PBEsol + spin-orbit coupling run on Ta4WMo [P4/mmm] finished: superconducting transition temperature for μ* = 0.10 = 2.4 K, superconducting transition temperature for μ* = 0.16 = 0.85 K
DFT (r2SCAN) run on NaCl-type thorium monoarsenide finished: superconducting transition temperature for μ* = 0.10 = 0.55 K, superconducting transition temperature for μ* = 0.16 = 0.00 K